Calculations on GdIn3 (Pm-3m) with r²SCAN yield an elastic constant (C11) of 98.0 GPa, an elastic constant (C12) of 40.4 GPa and an elastic constant (C44) of 31.9 GPa.
Calculations on potassium hexafluororuthenate(V) (R-3m) with r²SCAN yield a field gradient Vzz (K) of 1.06 ×10²¹ V/m², a field gradient's asymmetry (K) of 0.00, a quadrupole coupling size (K) of 1.55 MHz, a highest NQR line (K) of 0.773 MHz, a field gradient Vzz (Ru) of -0.67 ×10²¹ V/m² and a field gradient's asymmetry (Ru) of 0.00.
Calculations on BaIrO₂ (Cmcm) (+2% biaxial strain in (010), no Poisson relaxation) with GGA-PBEsol (remark: doubtful) yield an energy relative to the unstrained cell of 7.742 meV/atom.
Calculations on Ga on the As site (GaAs) in quartz-type gallium orthoarsenate with r2SCAN with HSE06 band edges yield a zero phonon line (hole capture at charge -2) of 3.25 eV, a relaxation energy (hole capture at charge -2) of 0.82 eV, a mean phonon energy (hole capture at charge -2) of 44 meV, a lower bound on the Huang Rhys factor (hole capture at charge -2) of 18.8, a classical barrier to nonradiative capture (hole capture at charge -2) of 1.80 eV and an emission peak if radiative (hole capture at charge -2) of 2.43 eV.
Calculations on lanthanum silver oxysulfide (P4bm) with r2SCAN shifted to the HSE06 gap yield a calculated onset above band gap of 0.05 eV, an onset of direct absorption at 10 per μm of 3.53 eV, a direct absorption at 589 nm of 0.00 per μm and an efficiency of an ideal solar cell 0.5 μm thick by direct absorption of 7.4 %.
With r2SCAN+rVV10, we obtain for HgTe (F-43m) a strongest Raman line of 106 cm-1.
With GW (G0W0 from r2SCAN), we obtain for Nb₂Ir₂InSb (I-42d) a calculated band gap of 0.70 eV.
With GGA-PBEsol, we obtain for K₂HgSiS₂Se₂ (C2) a volume of 25.3 Å³ per atom.
Calculations on Rb₂NiI₅ (I4mm) with r2SCAN+U+rVV10 yield a mean Bader basin volume (Rb) of 29.8 Å³, a mean Bader basin volume (Ni) of 14.0 Å³ and a mean Bader basin volume (I) of 47.8 Å³.
Calculations on the strontium peroxide (100) surface (Immm) (slab thickness = 10.5 Å) with GW (G0W0 from r2SCAN) (remark: doubtful) yield a calculated smallest direct gap of 4.149 eV.
With r²SCAN, we obtain for CsK₂Bi (Fm-3m) a lowest optical phonon at the zone centre (negative if imaginary) of 45.07 cm⁻¹, a mean lattice thermal conductivity at 300 K of 0.444 W/(m K) and a mean lattice thermal conductivity at 300 K with a single isotope of each element of 0.445 W/(m K).
Calculations on the Al 2p XPS peak of strontium hexaaluminate (SrAl₁₂O₁₉) (reference: aluminium, in space group 225) with r²SCAN yield a binding energy from the valence band top of 72.48 eV, a binding energy shift of -0.22 eV, an initial state part of the shift of -2.73 eV and a screening part of the shift of 2.51 eV.
When Lu2O3 (bixbyite, Ia-3) is measured, the thermal conductivity is 12.2 W/(m K) (298 K, undoped). With Boltzmann equation in r2SCAN, we obtain for lutetium(III) oxide (R-3c) (temperature: 300) a mean lattice thermal conductivity in r2SCAN at 300 K of 15.6 W/(m K), a lattice thermal conductivity in its worst direction at 300 K by the Boltzmann equation in r2SCAN of 15.26 W/(m K), a ratio of the best direction's lattice thermal conductivity to the worst's at 300 K by the Boltzmann equation in r2SCAN of 1.04, a mean width of the phonons, as a share of their frequency, at 300 K by the Boltzmann equation in r2SCAN of 1.71 % and a share of the lattice thermal conductivity that is tunnelling between modes at 300 K by the Boltzmann equation in r2SCAN of 1.76 %.
With r²SCAN, we obtain for Rh₃CuGa₄ (I4/mmm) a plasma frequency of 3.97 eV, a rms Fermi velocity of 5.33 ×10⁵ m/s, a resistivity times mean free path of 19.1 ×10⁻¹⁶ Ω m², a lowest plasma frequency of 3.44 eV, a highest plasma frequency of 4.22 eV and a resistivity times mean free path along best axis of 17.0 ×10⁻¹⁶ Ω m².
With r2SCAN+rVV10 with HSE06 band edges, we obtain for Zr vacancy in ZrSnS3 (Pnma) (in the growth that favours it most) (remark: further charges may be stable) a formation energy with Fermi level in mid gap of 2.58 eV.
Calculations on LaAgP₄O₁₂ (P2₁/c) with r²SCAN yield a calculated least direct gap of 4.37 eV.
Calculations on RbNp₂F₇ (Cmmm) with r²SCAN yield an energy above hull of 128 meV/atom, a cohesive energy of 5.41 eV/atom and a density of 5.71 g/cm³.
Calculations on Be₃ZnSeTe₃ (Pm) (under biaxial strain of +1% in the (100) plane) with HSE yield a lowest optical phonon at the zone centre (negative if imaginary) of 58.68 cm⁻¹.
With GGA-PBEsol, we obtain for BaMg2SeS2 (Immm) (+3% uniaxial strain along [001]) (remark: without LO-TO splitting) a top optical phonon of 296 cm⁻¹.
With GGA-PBEsol, we obtain for Zr₃TiAs₄ (P3m1) (at 2.5 gigapascals) a volume of 18.7 Å³ per atom.
With r²SCAN, we obtain for Ag₃PdF₇ (Cm) a mean Bader charge (Ag) of 0.85 e, a mean Bader charge (Pd) of 1.79 e and a mean Bader charge (F) of -0.62 e.
With r²SCAN, we obtain for La₂ZnIn (Fm-3m) a shear modulus of 20.2 GPa, a Young's modulus of 53.2 GPa, a Poisson ratio of 0.32, a density of 6.50 g/cm³, a hydrostatic bulk modulus of 48.5 GPa and a universal anisotropy index of 1.7.
With r2SCAN + spin-orbit coupling, we obtain for hole-type charge carriers in ADA (I-42d) (remark: The holes are so heavy that they may hop rather than move in bands, which the calculation assumes) a highest power factor over relaxation time (300 K) of 11 ×10¹⁰ W/(m K² s), a highest power factor over relaxation time (600 K) of 9.9 ×10¹⁰ W/(m K² s) and a highest power factor over relaxation time (900 K) of 8.7 ×10¹⁰ W/(m K² s).
Calculations on Sr₂Y₂O₅ (C2/m) with MACE-MPA-0 (machine-learned potential) yield a lowest optical phonon at the zone centre (negative if imaginary) of 99.74 cm⁻¹.